Calculated properties

AlPtFeMn in F-43m, no. 216 / r2SCAN / energy above hull: 109 meV/atom / cohesive energy: 4.80 eV/atom / states at Fermi level: 0.38 per eV per atom / unenhanced Sommerfeld coefficient: 3.56 mJ/(mol K²) / density: 10.13 g/cm³ / formation energy with spin-orbit coupling: -0.506 eV/atom
TiCo4Si2 in P42/mnm / r2SCAN / energy above hull: 145 meV/atom / cohesive energy: 5.09 eV/atom / states at Fermi level: 0.72 per eV per atom / unenhanced Sommerfeld coefficient: 11.90 mJ/(mol K²) / density: 6.68 g/cm³
Al4AgSr2Ge3 in P-4m2, no. 115 / r2SCAN / energy above hull: 122 meV/atom / cohesive energy: 3.57 eV/atom / states at Fermi level: 0.28 per eV per atom / unenhanced Sommerfeld coefficient: 6.7 mJ/(mol K²) / density: 4.67 g/cm³
Sn2Ni4MgY in R-3m, no. 166 / r2SCAN / energy above hull: 80 meV/atom / cohesive energy: 4.19 eV/atom / states at Fermi level: 0.61 per eV per atom / unenhanced Sommerfeld coefficient: 11.60 mJ/(mol K²) / density: 7.59 g/cm³ / formation energy with spin-orbit coupling: -0.314 eV/atom